Ba₂Zn₂Pt₂F₃ (#129)
functional: r2SCAN
magnetic moment: 0.00 μB/formula unit

Tl₂WO₄ (#164)
functional: r²SCAN+rVV10
magnetic moment: 0.00 μB/formula unit

MnF₂ (#141)
functional: r²SCAN+U+rVV10
magnetic moment: 0.00 μB/formula unit

Sr6ZrO8 (Fm-3m)
functional: r²SCAN+rVV10
magnetic moment: 0.00 μB/formula unit

TmScO3 (Pnma)
functional: PBE
remark: 4f moments left out
magnetic moment: 0.00 μB/formula unit

Bi₃SbTe₆ (#160)
functional: HSE06
magnetic moment: 0.00 μB/formula unit

calcite-type FeBO3 (R-3c)
functional: RPBE
remark: in its own antiferromagnetic order
magnetic moment: 0.00 μB/formula unit

Sr₃Pd₂O₇ (#139)
functional: r2SCAN
magnetic moment: 0.20 μB/formula unit

NaRh₆Sb₄ (#187)
functional: r²SCAN+rVV10
magnetic moment: 0.00 μB/formula unit

LiVO₂ (#12)
functional: r²SCAN+U
magnetic moment: 0.00 μB/formula unit

hexagonal MnSb
functional: LDA
remark: not the ground state
magnetic moment: 0.00 μB/formula unit

RbSbSiO₅ (#33)
functional: r2SCAN
magnetic moment: 0.00 μB/formula unit

Ag₂Mn₃BiO₈ (#166)
functional: PBE+U
remark: another spin order may be lower
magnetic moment: 10.00 μB/formula unit

BaCeAs₂ (#227)
functional: r2SCAN
magnetic moment: 0.00 μB/formula unit

Fe3TiN4 (I-42m)
functional: PBEsol
magnetic moment: 0.00 μB/formula unit

V₃As₂Se₃ (#2)
functional: r²SCAN+rVV10
magnetic moment: 0.00 μB/formula unit

PtAl₄ (#65)
functional: r2SCAN
magnetic moment: 0.00 μB/formula unit

La₂MgVO₆ (#148)
functional: r²SCAN+U
magnetic moment: 1.0 μB/formula unit

Ag₄Au₅Mn (#10)
functional: PBEsol
remark: not the ground state
magnetic moment: 4.14 μB/formula unit

MnRuSi (#8)
functional: r2SCAN
remark: doubtful
magnetic moment: 0.00 μB/formula unit

W₂Fe₃Ga₂ (#160)
functional: r2SCAN
magnetic moment: 0.00 μB/formula unit

ScAl₇N₈ (#8)
functional: r²SCAN+rVV10
magnetic moment: 0.00 μB/formula unit

Ba₂Mg₁₄Pt₈Cu₂₁ (#164)
functional: r2SCAN
magnetic moment: 0.00 μB/formula unit

Sr2Ge5N8 (P1)
functional: r2SCAN
magnetic moment: 0.00 μB/formula unit